First-principles data

| Crystal | Symmetry | System | Method | Remark | Result |
|---|---|---|---|---|---|
| monoclinic ordered RbLiPS$_3$ | C2/m | - | HSE06 hybrid DFT | - | computed least direct gap 3.67 eV; computed band gap with spin-orbit coupling 3.49 eV |
| tetragonal Nb$_5$Mo$_4$Pt | P4/mmm | - | r2SCAN meta-GGA | - | energy of formation -0.21 eV per atom |
| rhombohedral CrTi$_3$Te$_8$ | R$\bar{3}$m | - | r2SCAN+rVV10 | - | states at the Fermi level per eV per atom of its element (Cr 3d) 0.16; states at the Fermi level per eV per atom of its element (Ti 3d) 0.41; states at the Fermi level per eV per atom of its element (Te 5s) 0.003; states at the Fermi level per eV per atom of its element (Te 5p) 0.24 |
| monoclinic KAuTe$_3$ | C2/c | - | r2SCAN+rVV10 | - | mean Bader basin volume (K) 22.4 Å³; mean Bader basin volume (Au) 29.1 Å³; mean Bader basin volume (Te) 39.2 Å³ |
| Y2NiB4O10 | P21/c | - | r2SCAN+U | - | rms displacement at 298 K (Y, a) 0.060 Å; rms displacement at 298 K (Y, b) 0.056 Å; rms displacement at 298 K (Y, c) 0.053 Å; rms displacement at 298 K (Ni, a) 0.056 Å; rms displacement at 298 K (Ni, b) 0.066 Å; rms displacement at 298 K (Ni, c) 0.054 Å |
| trigonal YMgGaGe$_2$ | P3m1 | - | r2SCAN meta-GGA | - | bulk modulus 69 GPa |
| Sr2ZnGe2Si | P63/mmc | - | r2SCAN meta-GGA | - | mean Bader charge (Sr) 1.37 e; mean Bader charge (Zn) -0.22 e; mean Bader charge (Ge) -0.67 e; mean Bader charge (Si) -1.18 e |
| trigonal Ba$_3$Hf$_2$ZrO$_9$ | P$\bar{3}$m1 | - | r2SCAN meta-GGA | - | rms displacement along one axis at 298 K (Ba) 0.082 Å; rms displacement along one axis at 298 K (Hf) 0.052 Å; rms displacement along one axis at 298 K (Zr) 0.054 Å; rms displacement along one axis at 298 K (O) 0.095 Å |
| rhombohedral Li$_2$PaPt$_2$ | R$\bar{3}$m | - | r2SCAN meta-GGA | - | states at the Fermi level 0.66 per eV per atom |
| monoclinic Y$_6$As$_2$P$_3$Te | C2/m | - | r2SCAN meta-GGA | - | mean Bader basin volume (Y) 15.5 Å³; mean Bader basin volume (As) 34.0 Å³; mean Bader basin volume (P) 31.8 Å³; mean Bader basin volume (Te) 37.4 Å³ |
| orthorhombic MgPd$_2$Sn$_2$(010) surface | Pmmn | - | learned potential, on a structure that it relaxed and DFT didn't | - | adsorption energy of H by a learned potential, on a structure that it relaxed and DFT didn't -0.28 eV |
| Rb2NpCl8 | P-1 | - | HSE06 hybrid DFT | - | computed band gap 3.51 eV |
| Ti3TaSn2 | P-3m1 | (10-10) surface, 8.1 Å film | vdW-DF-C09 | doubtful: it includes the strain energy of another functional's geometry | surface energy 2.09 J/m² |
| cubic Mg$_6$GeO$_8$ | Fm$\bar{3}$m | N$_{O}$, Wyck. 24e, frac. coords [0.23, 0, 0] | r2SCAN with HSE06 band edges | - | transition level above valence band (+2/+1) 0.54 eV; transition level below conduction band (+2/+1) 5.65 eV; transition level above valence band (+1/0) 1.45 eV; transition level below conduction band (+1/0) 4.74 eV; transition level above valence band (0/-1) 2.71 eV; transition level below conduction band (0/-1) 3.47 eV |
| orthorhombic Zr$_4$CoN$_2$ | Cmcm | - | r2SCAN meta-GGA | - | elastic constant (C44) 98.4 GPa; elastic constant (C55) 118 GPa; elastic constant (C66) 125 GPa |
| monoclinic SrGa$_2$O$_4$ (strontium gallate) | P2$_1$/c | - | r2SCAN meta-GGA | - | nearest neighbours (Ga–O) 1.82 Å; nearest neighbours (Sr–O) 2.41 Å |